Computed values

[r2SCAN] SrCaSi (Pnma): volumetric mass density = 2.85 g/cc, energy relative to competing phases = -19 meV per atom, atomisation energy per atom = 3.40 eV per atom
[r2SCAN and r2SCAN+rVV10] ZnGa₂Te₂S₂ (P1) (remark: signs depend on the cell's orientation): r62 = -0.32 pm/V, r12 = -0.30 pm/V, r13 = 0.20 pm/V, r31 = 0.17 pm/V, r51 = 0.14 pm/V, r61 = -0.13 pm/V
[r2SCAN+rVV10 shifted to the HSE06 gap] C16H10O2S (P-1): RI at 589 nm (44° from the c axis) = 1.74, refractive index n at 42° from [100] (λ = 589 nm) = 2.21, principal refractive index at 589 nm (15° from b) = 2.58
[r2SCAN] Cm(OH)2Cl (P21/m): E above hull = 0.0 meV per atom, atomisation energy per atom = 4.77 eV per atom, volumetric mass density = 7.01 g/cc, total magnetization = 0.00 μB per formula unit, E_form (SOC) = -2.185 eV per atom